DFT results

## In2LaGe2 (P-3m1)
r2SCAN meta-GGA results
In quadrupolar coupling constant CQ (absolute value): 30.8 MHz
highest zero-field quadrupole resonance frequency of the In nuclei: 5.13 MHz
EFG tensor eigenvalue Vzz for Ge: -3.27 ×10²¹ V/m²
η of the EFG at Ge: 0.00
Ge quadrupolar coupling constant CQ (absolute value): 15.5 MHz
highest zero-field quadrupole resonance frequency of the Ge nuclei: 2.58 MHz